Simulation summary

formula & symmetry & case & theory & remark & result & measured \\
\hline
PbGe$_{2}$O$_{6}$ & #162 & temperature: 300 & HSE06 & - & maximum directional lattice thermal conductivity κ$_{lat}$ at room temperature (BTE with HSE06 force constants) 19.77 W m⁻¹ K⁻¹; isotropic average of κ$_{l}$ at room temperature in the absence of isotopic disorder (HSE06 Boltzmann transport calculation) 19.68 W m⁻¹ K⁻¹; τ$_{4ph}$⁻¹/τ$_{tot}$⁻¹ for heat-carrying phonons at room temperature (HSE06, Boltzmann equation) 2.4 %; phonon mean free path at 50% cumulative lattice thermal conductivity at room temperature (BTE, HSE06) 95.3 nm; lattice contribution to the a-axis thermal conductivity at room temperature (HSE06 + BTE) 19.77 W m⁻¹ K⁻¹; b-axis lattice thermal conductivity at room temperature (HSE06, phonon BTE) 19.77 W m⁻¹ K⁻¹ & - \\
TlAgO$_{2}$ & #166 & temperature: 300 & HSE06 & - & maximum directional lattice thermal conductivity κ$_{lat}$ at room temperature (BTE with HSE06 force constants) 11.60 W m⁻¹ K⁻¹; isotropic average of κ$_{l}$ at room temperature in the absence of isotopic disorder (HSE06 Boltzmann transport calculation) 8.24 W m⁻¹ K⁻¹; τ$_{4ph}$⁻¹/τ$_{tot}$⁻¹ for heat-carrying phonons at room temperature (HSE06, Boltzmann equation) 18.5 %; phonon mean free path at 50% cumulative lattice thermal conductivity at room temperature (BTE, HSE06) 45.8 nm; lattice contribution to the a-axis thermal conductivity at room temperature (HSE06 + BTE) 6.52 W m⁻¹ K⁻¹; b-axis lattice thermal conductivity at room temperature (HSE06, phonon BTE) 6.52 W m⁻¹ K⁻¹ & - \\
CuGeAsTe & I212121 & temperature: 300 & HSE06 & - & maximum directional lattice thermal conductivity κ$_{lat}$ at room temperature (BTE with HSE06 force constants) 7.84 W m⁻¹ K⁻¹; isotropic average of κ$_{l}$ at room temperature in the absence of isotopic disorder (HSE06 Boltzmann transport calculation) 7.48 W m⁻¹ K⁻¹; τ$_{4ph}$⁻¹/τ$_{tot}$⁻¹ for heat-carrying phonons at room temperature (HSE06, Boltzmann equation) 9.3 %; phonon mean free path at 50% cumulative lattice thermal conductivity at room temperature (BTE, HSE06) 107.5 nm; lattice contribution to the a-axis thermal conductivity at room temperature (HSE06 + BTE) 7.84 W m⁻¹ K⁻¹; b-axis lattice thermal conductivity at room temperature (HSE06, phonon BTE) 7.27 W m⁻¹ K⁻¹ & - \\
CaZn$_{2}$As$_{2}$ & #164 & - & HSE06 & - & maximum directional lattice thermal conductivity κ$_{lat}$ at room temperature (BTE with HSE06 force constants) 4.89 W m⁻¹ K⁻¹ & - \\
cassiterite (tin(IV) oxide) & - & temperature: 300 & HSE06 & - & maximum directional lattice thermal conductivity κ$_{lat}$ at room temperature (BTE with HSE06 force constants) 61.23 W m⁻¹ K⁻¹; isotropic average of κ$_{l}$ at room temperature in the absence of isotopic disorder (HSE06 Boltzmann transport calculation) 49.49 W m⁻¹ K⁻¹; τ$_{4ph}$⁻¹/τ$_{tot}$⁻¹ for heat-carrying phonons at room temperature (HSE06, Boltzmann equation) 3.4 %; phonon mean free path at 50% cumulative lattice thermal conductivity at room temperature (BTE, HSE06) 83.5 nm; lattice contribution to the a-axis thermal conductivity at room temperature (HSE06 + BTE) 39.69 W m⁻¹ K⁻¹; b-axis lattice thermal conductivity at room temperature (HSE06, phonon BTE) 39.69 W m⁻¹ K⁻¹ & thermal conductivity = 55 W/(m K) (rutile, in the basal plane) \\
beryllium silicon nitride (BeSiN$_{2}$) & #115 & temperature: 300 & HSE06 & - & maximum directional lattice thermal conductivity κ$_{lat}$ at room temperature (BTE with HSE06 force constants) 335.15 W m⁻¹ K⁻¹; isotropic average of κ$_{l}$ at room temperature in the absence of isotopic disorder (HSE06 Boltzmann transport calculation) 307.71 W m⁻¹ K⁻¹; τ$_{4ph}$⁻¹/τ$_{tot}$⁻¹ for heat-carrying phonons at room temperature (HSE06, Boltzmann equation) 2.0 %; phonon mean free path at 50% cumulative lattice thermal conductivity at room temperature (BTE, HSE06) 166.7 nm; lattice contribution to the a-axis thermal conductivity at room temperature (HSE06 + BTE) 335.15 W m⁻¹ K⁻¹; b-axis lattice thermal conductivity at room temperature (HSE06, phonon BTE) 335.15 W m⁻¹ K⁻¹ & - \\
CuIrO$_{2}$ & #166 & temperature: 300 & HSE06 & - & maximum directional lattice thermal conductivity κ$_{lat}$ at room temperature (BTE with HSE06 force constants) 118.48 W m⁻¹ K⁻¹; isotropic average of κ$_{l}$ at room temperature in the absence of isotopic disorder (HSE06 Boltzmann transport calculation) 109.70 W m⁻¹ K⁻¹; τ$_{4ph}$⁻¹/τ$_{tot}$⁻¹ for heat-carrying phonons at room temperature (HSE06, Boltzmann equation) 12.0 %; phonon mean free path at 50% cumulative lattice thermal conductivity at room temperature (BTE, HSE06) 199.2 nm; lattice contribution to the a-axis thermal conductivity at room temperature (HSE06 + BTE) 118.48 W m⁻¹ K⁻¹; b-axis lattice thermal conductivity at room temperature (HSE06, phonon BTE) 118.48 W m⁻¹ K⁻¹ & - \\
Sr$_{4}$MnTi$_{3}$O$_{12}$ & #166 & temperature: 300, grain: 50 & HSE06 & without scattering by spins & maximum directional lattice thermal conductivity κ$_{lat}$ at room temperature (BTE with HSE06 force constants) 5.82 W m⁻¹ K⁻¹; isotropic average of κ$_{l}$ at room temperature in the absence of isotopic disorder (HSE06 Boltzmann transport calculation) 5.77 W m⁻¹ K⁻¹; lattice contribution to the a-axis thermal conductivity at room temperature (HSE06 + BTE) 5.73 W m⁻¹ K⁻¹; b-axis lattice thermal conductivity at room temperature (HSE06, phonon BTE) 5.73 W m⁻¹ K⁻¹; lattice thermal conductivity along the c axis at room temperature (BTE, HSE06) 5.82 W m⁻¹ K⁻¹ & - \\